DFT results

Q: What does MACE-MPA-0+D3(BJ) (machine-learned potential) give for GeZr₂O₆ (C2)?
A: The unit-cell volume (18 atoms) is 308.2 Å³.

Task: estimate the PET-OMAD-S (machine-learned potential) result for MgCuZn (I4mm).
Answer: unit-cell volume (Z = 2) 87.84 Å³

Q: What does DFT (PBEsol) give for SrPbTi₂SnO₈ (Cm)?
A: The unit-cell volume is 363.1 Å³, the number of formula units Z is 2 and the volume per atom is 13.96 Å³.

Q: What does DFT (LDA) give for diamond (carbon)?
A: The unit-cell volume (8 atoms) is 44.28 Å³ and the volume per atom is 5.535 Å³.

Q: What does r2SCAN+U give for MgMnB₂O₅ (P1̄)?
A: The unit-cell volume (Z = 2) is 179.1 Å³ and the volume per atom is 9.950 Å³.

Q: What does DFT (r2SCAN) give for Zn₂Ga₃AlO₈ (R3̄m)?
A: The unit-cell volume (hexagonal axes) is 425.5 Å³ and the number of formula units Z is 3.

Task: estimate the DFT (r2SCAN) result for MgWMo₂N₆ (R3m).
Answer: unit-cell volume (hexagonal axes) 286.2 Å³ and number of formula units Z 3

Q: What does DFT (r2SCAN) give for CaMgSc₂Zn₄ (R3̄m)?
A: The unit-cell volume (hexagonal axes, Z = 3) is 464.0 Å³ and the volume per atom is 19.33 Å³.

Q: What does DFT (PBEsol) give for Cs₂TaBr₄I₂ (I4/mmm)?
A: The unit-cell volume is 649.0 Å³ and the number of atoms in the cell is 18.

Q: What does DFT (PBEsol) give for Au6Si2O7 (C2/m)?
A: The unit-cell volume is 1325 Å³, the number of atoms in the cell is 90 and the volume per atom is 14.72 Å³.

Q: What does DFT (r2SCAN) give for Sr₂Mo₂O₅ (Cmmm)?
A: The unit-cell volume is 499.0 Å³ and the number of formula units Z is 4.

Task: estimate the DFT (PBEsol) result for LaYInZn (F4̄3m).
Answer: unit-cell volume 414.2 Å³ and number of atoms in the cell 16

Task: estimate the DFT (r2SCAN) result for HgBeTe2 (I-42d).
Answer: unit-cell volume 450.7 Å³, number of formula units Z 4 and volume per atom 28.17 Å³

Task: estimate the HSE06+D3 result for AgCuI2 (P-3m1).
Answer: unit-cell volume 224.4 Å³, number of formula units Z 2 and volume per atom 28.05 Å³

Task: estimate the r2SCAN+rVV10 result for La₃CdCl₃ (Pm3̄m).
Answer: unit-cell volume (7 atoms) 222.0 Å³

Q: What does DFT (PBEsol) give for BaSrCu₄ (P6/mmm)?
A: The unit-cell volume is 134.0 Å³ and the number of formula units Z is 1.

Task: estimate the DFT (r2SCAN) result for β-Al2TiO5 (Cmcm).
Answer: unit-cell volume 324.8 Å³ and number of atoms in the cell 32

Task: estimate the r2SCAN-L result for Sr3ZnO (Pm-3m).
Answer: unit-cell volume 136.9 Å³, number of atoms in the cell 5 and volume per atom 27.39 Å³

Task: estimate the PET-OMat-S (machine-learned potential) result for TiPdGe (P6̄2m).
Answer: unit-cell volume 142.7 Å³ and number of formula units Z 3

Q: What does DFT (r2SCAN) give for Ca2NiPdIn4 (Amm2)?
A: The unit-cell volume (16 atoms) is 352.6 Å³ and the volume per atom is 22.04 Å³.

Task: estimate the PET-OMat-S (machine-learned potential) result for SrCaMgAl₇ (P4̄m2).
Answer: unit-cell volume 448.5 Å³ and number of formula units Z 2

Task: estimate the BEEF-vdW result for chalcopyrite silver indium disulfide (I4̄2d).
Answer: unit-cell volume 414.5 Å³ and number of formula units Z 4

Q: What does DFT (r2SCAN) give for CeNi₅Sn₃ (Cmcm)?
A: The unit-cell volume is 625.3 Å³ and the number of atoms in the cell is 36.

Task: estimate the DFT (PBE) result for rhombohedral perovskite lanthanum aluminum oxide.
Answer: unit-cell volume (hexagonal axes) 334.4 Å³, number of atoms in the cell 30 and volume per atom 11.15 Å³

Q: What does DFT (PBEsol) give for CGe₃ (Pmmn)?
A: The unit-cell volume is 135.0 Å³ and the number of formula units Z is 2.

Task: estimate the LDA+U result for Na₂FeO₃ (Cmc2₁).
Answer: unit-cell volume 319.8 Å³ and number of formula units Z 4

Q: What does DFT (PBEsol) give for Cs2Te (Pnma)?
A: The unit-cell volume (Z = 4) is 602.7 Å³ and the volume per atom is 50.22 Å³.

Q: What does hybrid DFT (HSE06) give for La₁₃Bi₁₁O₂₄Se₁₂ (Amm2)?
A: The unit-cell volume is 2335 Å³ and the number of formula units Z is 2.

Task: estimate the PET-OMat-S (machine-learned potential) result for CoRhAl2 (P4/mmm).
Answer: unit-cell volume 50.35 Å³, number of formula units Z 1 and volume per atom 12.59 Å³

Task: estimate the r2SCAN+rVV10 result for K₃SmTm₂S₆ (C2/m).
Answer: unit-cell volume (Z = 2) 607.0 Å³

Q: What does DFT (r2SCAN) give for BaMg2(BO3)2 (Fddd)?
A: The unit-cell volume is 1208 Å³, the number of atoms in the cell is 88 and the volume per atom is 13.73 Å³.

Task: estimate the DFT (r2SCAN) result for PbGeCl2F2 (Cm).
Answer: unit-cell volume (12 atoms) 246.0 Å³ and volume per atom 20.50 Å³